Task: estimate the revPBE result for Zr2Ga in I4/mcm.
Answer: magnetic moment 0.00 μB/atom

Task: estimate the r2SCAN+rVV10 with HSE06 band edges result for La on Ba's site in rock-salt BaS in Fm-3m (in the growth that favours it most).
Answer: formation energy with Fermi level in mid gap -1.18 eV

Q: What does HSE06 with spin–orbit coupling give for free carriers (electrons) in Zn5TeSe4 in R3m?
A: The highest power factor over relaxation time (300 K) is 1.5 ×10¹⁰ W/(m K² s), the highest power factor over relaxation time (600 K) is 4.0 ×10¹⁰ W/(m K² s) and the highest power factor over relaxation time (900 K) is 7.1 ×10¹⁰ W/(m K² s).

Task: estimate the DD-r2SCANH result for V2TiO7 in Pa-3.
Answer: computed band gap 4.07 eV